Formula	Space group	Functional	Remark	Bulk over shear modulus	Longitudinal sound speed [km/s]	Transverse sound speed [km/s]	Mean sound speed [km/s]	Debye temperature [K]	Minimum lattice thermal conductivity [W/(m K)]
RbLuSe2	R-3m	r2SCAN+rVV10	-	1.57	3.66	2.15	2.38	231	0.47
Sr7Pd2Ag2	Imm2	r²SCAN	metallic, and in good metals electrons carry most of the heat	2.37	2.98	1.55	1.73	158	0.32
DyAl3	R-3m	r²SCAN	metallic, and in good metals electrons carry most of the heat	1.37	5.43	3.30	3.64	405	0.93
SrCuTeO6	P312	r²SCAN	-	2.16	5.61	3.00	3.35	419	1.1